First-principles data

## Tl4As (space group P4/nbm)
r2SCAN+rVV10 results
hull distance: 27 meV/atom
cohesive energy: 2.49 eV atom⁻¹
total density of states (TDOS) at EF: 0.35 per eV per atom
γ_band: 4.20 mJ/(mol K²)
crystallographic density Dx: 10.01 g/cc
ΔEf with SOC: 0.039 eV atom⁻¹

## RuFeBaO6 (space group P312)
r2SCAN+U results
hull distance: 96 meV/atom
total density of states (TDOS) at EF: 0.15 per eV per atom
γ_band: 3.24 mJ/(mol K²)
crystallographic density Dx: 4.93 g/cc